First-principles data

Compound, Space group, Theory, Unit-cell volume [Å³], Number of atoms in the cell, Volume per atom [Å³]
Y3NbO7, "Cmcm, No. 63", r²SCAN, 574.0, 44, 13.05